Calculated properties

At the rev-vdW-DF2 level, Re4S5Se2Te (P3m1) shows a formation energy per atom of -0.23 eV per atom. At the r2SCAN level, InRu$_{5}$Y$_{2}$Si$_{2}$ (P4/mbm, no. 127) shows a density of states at the Fermi level of 0.54 per eV per atom. According to r2SCAN, Al$_{2}$In$_{5}$PAs$_{6}$ (Imm2, no. 44) has a calculated maximum bandgap in the neighbourhood of the Fermi energy of 0.735 eV and a calculated E$_{gap}$ (HOMO-LUMO) of 0.735 eV. At the SOGGA11 level, Ge substituting for Nb in fergusonite LaNbO4 (C2/c) (1 in 4) shows a total spin moment per cell of 1 μB and a largest local spin magnetic moment μ$_{spin}$ of 0.137 μB.